Q: What does r2SCAN give for Sr₂EuMgSi₂O₈ (P1̄)?
A: The κ-weighted median phonon MFP (r2SCAN, BTE, 300 K) is 4.8 nm and the four-phonon scattering rate of heat-carrying phonons normalized to their total rate at 300 K (Boltzmann equation, r2SCAN functional) is 15.3 %.